DFT results

According to PET-OMat-S (machine-learned potential), wolfram (No. 227) has a cell volume V (24 atoms) of 403.7 Å³ and a volume per atom of 16.82 Å³.
At the PET-OMat-S (machine-learned potential) level, Ru2Pt (No. 139) shows a cell volume V of 86.39 Å³ and a number of atoms in the cell of 6.
According to MACE-MPA-0 (machine-learned potential), CuSe (Cmcm) has a cell volume V of 486.3 Å³, a number of atoms in the cell of 24 and a volume per atom of 20.26 Å³.
At the PBEsol+D3 level, CaMgSb (No. 139) shows a cell volume V of 305.3 Å³ and a number of atoms in the cell of 12.
According to PBEsol, ordered Ga0.8Al0.2P0.2As0.8 (No. 8) has a cell volume V of 443.1 Å³, a number of atoms in the cell of 20 and a volume per atom of 22.16 Å³.
According to PET-MAD-S 1.6+D3(BJ) (machine-learned potential), ScInN2 (No. 8) has a cell volume V of 283.0 Å³ and a number of formula units Z of 6.
According to HSE06, CuHg2AlTeS3 (No. 1) has a cell volume V of 192.7 Å³, a number of formula units Z of 1 and a volume per atom of 24.09 Å³.
At the PET-OMAD-S (machine-learned potential) level, dicalcium silicide (No. 225) shows a cell volume V of 355.7 Å³ and a number of atoms in the cell of 12.
According to PBEsol, Mn2AgTe4 (No. 227) has a cell volume V of 1428 Å³, a number of formula units Z of 8 and a volume per atom of 25.50 Å³.
At the PBEsol level, RbY2TlSe4 (No. 187) shows a cell volume V (8 atoms) of 229.1 Å³ and a volume per atom of 28.64 Å³.
According to r2SCAN, SrNi4B4 (No. 86) has a cell volume V (18 atoms) of 194.8 Å³.
According to r2SCAN, LiHg5 (No. 189) has a cell volume V of 140.5 Å³ and a number of formula units Z of 1.
At the HSE06 level, bismuth iron oxide (No. 4) shows a cell volume V (Z = 6) of 411.0 Å³ and a volume per atom of 13.70 Å³.
According to r2SCAN, InAlN2 (R-3m) has a cell volume V (hexagonal axes) of 125.3 Å³ and a number of formula units Z of 3.
According to AM05, LaZn5 (No. 191) has a cell volume V (Z = 1) of 103.2 Å³.
At the r²SCAN+rVV10 level, Mg3ZnSe2Te2 (Amm2) shows a cell volume V (16 atoms) of 454.9 Å³.
At the PET-OMat-S (machine-learned potential) level, L21 TiCu2Al shows a cell volume V of 218.0 Å³ and a number of formula units Z of 4.
At the r²SCAN+rVV10 level, Ge5SbTe7 (Cm) shows a cell volume V of 1461 Å³ and a number of formula units Z of 4.
At the r2SCAN level, antifluorite dipotassium telluride shows a cell volume V (Z = 4) of 548.5 Å³.
At the r2SCAN level, Ti5Re2B6 (No. 65) shows a cell volume V (26 atoms) of 273.5 Å³.
According to r2SCAN, Ba2HfO2S2 (I4/mmm) has a cell volume V of 294.0 Å³ and a number of atoms in the cell of 14.
At the LDA level, In2AlN3 (No. 71) shows a cell volume V of 132.8 Å³ and a number of atoms in the cell of 12.
According to r2SCAN, GaAlP2 (R3m) has a cell volume V (hexagonal axes) of 244.4 Å³, a number of formula units Z of 3 and a volume per atom of 20.37 Å³.
According to r²SCAN+rVV10, Rb2AgYbCl6 (No. 225) has a cell volume V (40 atoms) of 1142 Å³.